## CaH(BH4) (C2/m, No. 12)
PBEsol results
cell volume: 233.8 Å³
number of formula units Z: 4
volume per atom: 8.350 Å³

## BaAgAs (P63/mmc, No. 194)
PBEsol results
unit cell volume: 160.2 Å³
number of atoms in the cell: 6

## SbScSe2Te (Cm, No. 8)
r2SCAN+D3(BJ) results
volume of the unit cell (Z = 4): 557.8 Å³
volume per atom: 27.89 Å³

## Zr4FeCu3 (P4/mmm, No. 123)
SevenNet-0 (machine-learned potential) results
remark: doubtful: it relaxed to a cell whose proportions differ from the given one's by over 8%
unit cell volume: 136.9 Å³
number of atoms in the cell: 8

## Ti4Ir7Co (C2/m, No. 12)
r²SCAN results
cell volume: 366.2 Å³
number of atoms in the cell: 24

## SrSiH6 (R-3m, No. 166)
r²SCAN results
unit-cell volume (hexagonal axes, 24 atoms): 233.9 Å³

## Sr3PtZn3 (C2/m, No. 12)
r²SCAN results
conventional cell volume (Z = 4): 763.0 Å³
volume per atom: 27.25 Å³

## NaAc2FeSe6 (Fm-3m)
BEEF-vdW results
unit cell volume: 1018 Å³
number of formula units Z: 4

## ScVO4 (Cmcm, No. 63)
HSE06 results
cell volume V (Z = 4): 313.2 Å³

## InBAl6N8 (P3m1, No. 156)
r2SCAN+SOC results
unit-cell volume (16 atoms): 167.5 Å³
volume per atom: 10.47 Å³

## PbFCl-type BiOBr
PBE+D3(BJ) results
unit cell volume (6 atoms): 125.6 Å³

## Pb2SnHfO6 (R3m)
PBE results
cell volume V (hexagonal axes, 30 atoms): 433.7 Å³